crystal & space group & method & constant-pressure heat capacity at 300 K calculated with PBEsol [J/(mol K)] \\
\hline
AgZnIn$_{4}$ & I422 & PBEsol, quasi-harmonic to first order, at constant pressure, with the electrons' part, if any & 157.2 \\
Rb$_{2}$NiBr$_{6}$ & Fm$\bar{3}$m & PBEsol, quasi-harmonic to first order, at constant pressure, with the electrons' part, if any & 233.1 \\